r2SCAN+D3(BJ) predicts that NbMoSe4 (#160) (at 4 GPa) has a volume change of -6.904 %.

r2SCAN predicts that TiRu2MoN4 (#164) (at 12 GPa) has a volume change of -3.678 %.